Simulation summary

Crystal & Space group & Functional & Result \\
\hline
AlScCu$_2$O$_2$Te$_2$ & P4mm, No. 99 & HSE06 & unit cell volume (Z = 1) 129.0 Å³ \\
Cu2Al2O5 & C2/m & r2SCAN & cell volume V (36 atoms) 348.1 Å³ \\
Hf3ZrO8 & Amm2 & PBE & cell volume 274.4 Å³; number of atoms in the cell 24 \\
Na$_2$FeO$_4$ & Cmcm, No. 63 & r²SCANh & unit-cell volume (Z = 4) 371.8 Å³ \\
Mg$_3$ZnO & Pm$\bar{3}$m, No. 221 & PBEsol & conventional cell volume 75.61 Å³; number of atoms in the cell 5 \\
double perovskite Sc$_2$MnNiO$_6$ & - & r2SCAN & unit-cell volume (20 atoms) 196.5 Å³; volume per atom 9.825 Å³ \\
Ta$_4$NiCo & I422, No. 97 & optB88-vdW & unit cell volume 186.7 Å³; number of atoms in the cell 12 \\
Bi2ScAlO6 & P4/mmm & TPSS & conventional cell volume (10 atoms) 120.0 Å³ \\
C14H14B2CuN2O8S4 & P-1 & r²SCAN+rVV10 & cell volume 481.0 Å³; number of atoms in the cell 45 \\
LiCaH$_3$ & Pm$\bar{3}$m, No. 221 & r²SCAN+rVV10 & volume of the conventional unit cell 46.65 Å³; number of formula units Z 1 \\
Tl$_2$MnSnTe$_4$ & I$\bar{4}$2m, No. 121 & HSE06 & unit cell volume 533.9 Å³; number of atoms in the cell 16; volume per atom 33.37 Å³ \\
ordered Mg$_{0.25}$Cd$_{0.75}$S & P$\bar{4}$m2, No. 115 & MACE-MPA-0 (machine-learned potential) & cell volume V 203.9 Å³; number of atoms in the cell 8; volume per atom 25.49 Å³ \\
Sr$_2$ZrRuO$_6$ & I4/m, No. 87 & SevenNet-0 (machine-learned potential) & unit cell volume (20 atoms) 269.3 Å³ \\
LiCoPO4 & R-3 & rev-vdW-DF2 & unit cell volume (hexagonal axes) 497.2 Å³; number of atoms in the cell 42; volume per atom 11.84 Å³ \\
ZnAl2Te4 & Fd-3m & r2SCAN & cell volume 1543 Å³; number of formula units Z 8; volume per atom 27.55 Å³ \\
CaLa(PO$_4$)F$_2$ & Cc, No. 9 & r2SCAN & unit cell volume (36 atoms) 461.9 Å³ \\